Calculated properties

CoMn2Si [I-4m2] / r2SCAN / total magnetic moment: 0.99 μB/formula unit
tetragonal In2S3 / r2SCAN / magnetic moment: 0.00 μB/formula unit
CuLi2F6 [P42/mnm] / r2SCAN / total spin moment: 0.00 μB/formula unit
Hg2MnTe3 [Cm] / r2SCAN / total spin moment: 0.00 μB/formula unit
CPNBr2 [Pnma] / r2SCAN+D4 / net magnetic moment: 0.00 μB/formula unit
SnZrMgO4 [P21/c] / r2SCAN+rVV10 / net magnetisation per formula unit: 0.00 μ_B
TiZr2MgC [P4/mmm] / r2SCAN / total magnetic moment per formula unit: 0.00 μB
FeTlLiKF6 [F-43m] / r2SCAN / net magnetic moment: 0.00 μB per formula unit
GaNi5S [P4/mmm] / r2SCAN / total spin moment: 0.00 μB per formula unit
CuGaCl4 [P-42c] / HSE06+D3 / total magnetic moment: 0.00 μB per formula unit
NiBiSe2 [P4/nmm] / r2SCAN (remark: the magnetic order is undecided) / magnetic moment per formula unit: 0.00 μB
Rh4FeGe3 [P4/mmm] / rev-vdW-DF2 (remark: another spin order may be lower) / total spin moment: 3.62 μB per formula unit